When HfSi5N8 (I-4) (+3% biaxial strain in the (001) plane) is calculated with B3PW91, the calculated band gap is 4.91 eV.

We ran r2SCAN+rVV10 on rock-salt HfC (Fm-3m) and found that its density is 12.74 g/cm³, its energy above competing phases is -85 meV/atom, its cohesive energy is 8.32 eV/atom and its states at Fermi level is 0.12 per eV per atom. Experimentally, HfC (Fm-3m) has a density of 12.7 g/cm³ (face-centred cubic, theoretical density) and a cohesive energy of 1510 kJ/mol (B1).

When K(110) on ZrO2(111) (baddeleyite structure) is calculated with r2SCAN+rVV10, the spacing is 2.04 Å.

When 1H-CaAlSi (P-6m2, #187) is calculated with DFT-r2SCAN, the mean phonon frequency (Ca) is 159 cm-1, the mean phonon frequency (Al) is 252 cm-1 and the mean phonon frequency (Si) is 253 cm-1.

We ran DFT-r2SCAN on YMg2Cr3S8 (R-3m) and found that its mean electron effective mass is 1.20 electron masses.

We ran rev-vdW-DF2 on WSeTe (P-3m1, #164) (C2/m configuration, 10% heteroatomic pairs) and found that its volume is 23.0 Å³ per atom.

We ran DFT-r2SCAN on Zr3Pd4Sb4 (I-42m, #121) and found that its bulk modulus is 111 GPa.

When Hf4Ni2Al5 (P2/m, #10) is calculated with DFT-r2SCAN, the nearest neighbours (Ni–Ni) is 2.50 Å, the nearest neighbours (Hf–Ni) is 2.58 Å, the nearest neighbours (Ni–Al) is 2.58 Å and the nearest neighbours (Al–Al) is 2.69 Å.